| Crystal | Space group | Theory | Result |
|---|---|---|---|
| Rb4SSe | R-3m | r2SCAN meta-GGA | cell volume V (hexagonal axes, 18 atoms) 743.3 Å³; volume per atom 41.30 Å³ |
| NaFeO2 | Pna21 | vdW-DF3-opt2 | volume of the unit cell (16 atoms) 214.2 Å³ |
| LuTe2Tl | P6_3/mmc, hexagonal | HSE06 hybrid DFT | volume of the conventional unit cell 272.4 Å³; number of atoms in the cell 8; volume per atom 34.05 Å³ |
| As2Ca2HgSe2Sn3 | P-3m1, trigonal | r2SCAN+rVV10 | volume of the conventional unit cell 273.9 Å³; number of formula units Z 1 |
| CaPdSb | P6_3/mmc, hexagonal | PET-OMat-S (machine-learned potential) | unit-cell volume (Z = 2) 149.5 Å³ |
| Ag2BeSiTe4 | I-4, tetragonal | DFT-LDA | conventional cell volume (Z = 2) 419.8 Å³ |
| SrBiCoSbO6 | R3 | r2SCAN+U | cell volume V (hexagonal axes) 420.3 Å³; number of formula units Z 3 |
| C2N4O4S3 | C2/c, monoclinic | HSE06+D3 | unit cell volume (52 atoms) 818.2 Å³ |
| S3SnTl4 | I4cm, tetragonal | r2SCAN+rVV10 | unit-cell volume 864.6 Å³; number of formula units Z 4 |
| Hg16Be16OTe31 | C2 | HSEsol | unit cell volume 3453 Å³; number of formula units Z 2 |
| Cd2Zn2Se3S | Fmm2 | DFT (PBE) | volume of the conventional unit cell (32 atoms) 820.0 Å³; volume per atom 25.62 Å³ |
| Mg5P2Si | P2_1/c, monoclinic | r2SCAN+rVV10 | cell volume (64 atoms) 1378 Å³; volume per atom 21.53 Å³ |
| nickel monoaluminide | P2_13, cubic | DFT (PBE) | volume of the conventional unit cell 99.04 Å³; number of formula units Z 4 |
| dilithium hexafluorozirconate | P-31m, trigonal | SCAN | cell volume V (Z = 1) 97.92 Å³ |
| MoSSe | Pm | PET-MAD-S 1.6+D3(BJ) (machine-learned potential) | volume of the conventional unit cell 231.8 Å³; number of atoms in the cell 12 |
| FNa3Te | Pm-3m, cubic | r2SCAN+rVV10 | volume of the unit cell (5 atoms) 99.95 Å³; volume per atom 19.99 Å³ |
| Bi2CaHf | R-3m, rhombohedral | r2SCAN+rVV10 | cell volume (hexagonal axes) 351.4 Å³; number of atoms in the cell 12 |
| AsAuKRb | Amm2, orthorhombic | DFT (PBEsol) | conventional cell volume (16 atoms) 485.8 Å³ |
| iron monosulfide | Pnma, orthorhombic | WC | cell volume (8 atoms) 93.17 Å³ |
| Cs2S3U | C2/m, monoclinic | r2SCAN+rVV10 | unit cell volume (24 atoms) 780.0 Å³ |
| Ag3I4Li | P-43m, cubic | PET-OMAD-S (machine-learned potential) | unit cell volume 266.1 Å³; number of formula units Z 1 |
| potassium hexafluoroiodate(V) | R-3m, rhombohedral | DFT-LDA | volume of the conventional unit cell (hexagonal axes) 379.9 Å³; number of formula units Z 3; volume per atom 15.83 Å³ |
| Cd4S3Te | Amm2 | HISS | cell volume 436.9 Å³; number of formula units Z 2 |
| As3Sc4Se | Pm-3m, cubic | SCAN+rVV10 | unit-cell volume 162.3 Å³; number of atoms in the cell 8 |